First-principles data

Sn$_3$V [I4/mmm, tetragonal] / HSE06 / total magnetic moment per atom: 0.80 Bohr magnetons per atom